DFT results

Rb$_3$CrS$_3$ in P-1, no. 2 by r2SCAN+rVV10 => magnetic moment per atom 0.21 μB per atom
C6H4ClN3 in Fdd2 by r2SCAN+rVV10 => zz component of the Cl electric-field-gradient tensor in its principal axis system 56.8 ×10²¹ V/m², η$_Q$(Cl) 0.01, Cl quadrupolar coupling magnitude 112 MHz, highest-frequency Cl NQR line 56.1 MHz